Computed values

With PBEsol, we obtain for Ir2Co2PdAl5 in C2/m a ⟨dNN⟩ (Pd site, 14-fold coordination) of 2.736 Å.